[r2SCAN+rVV10] carbon disulfide (space group #136) (remark: doubtful): mean electron mass = 1.14 m_e
[r2SCAN+U] Y4U2O11 (space group #5): mean electron mass = 28.00 m_e
[r²SCAN] Li4CuOsO6 (space group C2): mean electron mass = 2.50 m_e
[r²SCAN] barium indate (space group #46): mean electron mass = 0.29 m_e
[r2SCAN+U] Cu2NiGeO4 (space group P2/m): mean electron mass = 0.58 m_e
[r2SCAN+rVV10] GaSnBrCl4 (space group C2/m): mean electron mass = 0.86 m_e
[r2SCAN+rVV10] C6H18B3Cl6N3Si3 (space group #161): mean electron mass = 1.80 m_e
[r2SCAN+rVV10] Ca6Sb3As (space group P21/c): mean electron mass = 0.97 m_e
[r²SCAN] K2Ni3Se4 (space group #69): mean electron mass = 0.94 m_e
[r²SCAN] SrAlF5 (space group P21/c): mean electron mass = 0.55 m_e
[r2SCAN+D3(BJ)] La2SeO5 (space group #39) (remark: doubtful): mean electron mass = 2.90 m_e
[r2SCAN+rVV10] C13H16AgBrN2 (space group P-1): mean electron mass = 9.00 m_e
[PBEsol] keatite (silica), -4.5% axial strain along [110] at fixed cross-section: mean electron mass = 0.54 m_e; vs observed: SiO2 (amorphous): electron mass 0.5 m_e (film, tunnelling effective mass, thermally grown thin oxide, Fowler-Nordheim tunnelling)
[HSE06] Sc2BiSbO8 (space group #71): mean electron mass = 0.33 m_e
[r2SCAN+rVV10] SrLaAuSe3 (space group #11): mean electron mass = 0.29 m_e
[r²SCAN] AgPtPuO6 (space group #163): mean electron mass = 8.70 m_e
[r2SCAN+rVV10] SrTcO4I (space group #12): mean electron mass = 4.00 m_e
[r²SCAN] Ca3MoN4 (space group #31): mean electron mass = 2.30 m_e
[AM05] Al2Se5 (space group #87): mean electron mass = 0.56 m_e
[r2SCAN+rVV10] C14H13IN2O3 (space group #2): mean electron mass = 14.00 m_e
[TASK] C5FeO5 (space group #15), under 2 GPa pressure: mean electron mass = 3.71 m_e
[r2SCAN+rVV10] C6H4HgN4S2 (space group #15): mean electron mass = 4.60 m_e
[r2SCAN+rVV10] Ba2PaBr8 (space group #12): mean electron mass = 5.80 m_e
[r2SCAN+rVV10] C14H24N2O16S2 (space group #2): mean electron mass = 36.00 m_e
[r2SCAN+rVV10] SrAu2S2 (space group #141): mean electron mass = 0.45 m_e
[EV93] In2Ga2SSe3 (space group #6): mean electron mass = 0.21 m_e
[r²SCAN] Ag3AuSe2 (space group #166): mean electron mass = 0.41 m_e
[r²SCAN] Ba3Ti2O7 (space group #139): mean electron mass = 0.72 m_e
[r2SCAN+D4+SOC] C5H6IN3O2 (space group P212121): mean electron mass = 5.46 m_e
[r2SCAN+rVV10] Cs2VTeSe2 (space group #12): mean electron mass = 3.70 m_e
[r2SCAN+rVV10] C11H8O3 (space group #2): mean electron mass = 3.90 m_e
[r2SCAN+rVV10] Hg4CdAs2I4 (space group #4): mean electron mass = 0.14 m_e